Calculated properties

At the SevenNet-l3i5 (machine-learned potential) level, MnNi2Co (I4/mmm) shows a conventional cell volume (Z = 2) of 89.85 Å³. According to SevenNet-l3i5+D3(BJ) (machine-learned potential), trigonal LiNbO₃ has a conventional cell volume (hexagonal axes) of 323.0 Å³ and a number of atoms in the cell of 30. According to r²SCAN, Al₂PSb (P3m1, no. 156) has a unit cell volume of 98.89 Å³ and a number of formula units Z of 1. According to PBE, Ge₂ZrTiO₆ (Fm3̄m, no. 225) has a unit cell volume of 513.0 Å³ and a number of formula units Z of 4. According to EAM (force field), Ti₅Zr (P6̄2m, no. 189) has a conventional cell volume (6 atoms) of 111.5 Å³. At the r²SCAN level, CePtAl (Imm2) shows a unit cell volume of 253.3 Å³ and a number of formula units Z of 4. According to vdW-DF-cx, As₃Se₂ (R3̄m, no. 166) has a unit cell volume (hexagonal axes, 15 atoms) of 323.1 Å³. According to r²SCAN, CaCl₂ (Pbcn, no. 60) has a conventional cell volume of 333.2 Å³ and a number of formula units Z of 4. According to CHGNet 0.3.0 (machine-learned potential), rhombohedral GeTe has a volume of the unit cell (hexagonal axes) of 162.9 Å³ and a number of formula units Z of 3. According to PET-OMat-S (machine-learned potential), Sr₂CuAg₃Te₄ (C222, no. 21) has a cell volume of 547.3 Å³ and a number of atoms in the cell of 20. According to PET-OMAD-S (machine-learned potential), Al has a conventional cell volume of 64.72 Å³ and a number of atoms in the cell of 4. According to GFN1-xTB (tight binding), Ti₃VCN₃ (P4mm, no. 99) has a unit cell volume of 70.45 Å³, a number of atoms in the cell of 8 and a volume per atom of 8.806 Å³. According to ADP (force field), α-Ta has a unit cell volume (2 atoms) of 36.07 Å³. At the r²SCAN level, CsMgPO₄ (P2₁/c, no. 14) shows a unit cell volume of 478.5 Å³ and a number of atoms in the cell of 28. At the PBEsol level, BiTaO₄ (I4₁/amd, no. 141) shows a unit cell volume (Z = 4) of 375.6 Å³. According to r²SCAN, Ag₇Cu (Fm3̄m, no. 225) has a cell volume (Z = 4) of 532.7 Å³ and a volume per atom of 16.65 Å³. At the optB88-vdW level, GeSi6C6Sn (R3m) shows a volume of the conventional unit cell (hexagonal axes, 42 atoms) of 527.3 Å³. According to MS-PBEl, Ir₃Al₅ (P2/m, no. 10) has a volume of the conventional unit cell (Z = 1) of 125.7 Å³. According to r²SCAN+rVV10, Pb₃CdSe₄ (Cmmm, no. 65) has a unit-cell volume of 438.4 Å³ and a number of atoms in the cell of 16. According to N12, CsRb₂Au₃As₂ (C2/m, no. 12) has a volume of the unit cell of 491.5 Å³ and a number of atoms in the cell of 16. According to PBE+U, CsRb3Fe2O5 (C2/c) has a cell volume V of 954.8 Å³ and a number of atoms in the cell of 44. According to r²SCAN, K2P4O11 (C2) has a cell volume V of 564.7 Å³, a number of formula units Z of 2 and a volume per atom of 16.61 Å³. According to PBEsol, Mg₂Zr₂Au₂AgZn (P4̄m2, no. 115) has a volume of the conventional unit cell of 144.2 Å³ and a number of formula units Z of 1. At the r²SCAN+rVV10 level, SrTa₂O₆ (Pbcn, no. 60) shows a unit cell volume (36 atoms) of 477.0 Å³ and a volume per atom of 13.25 Å³.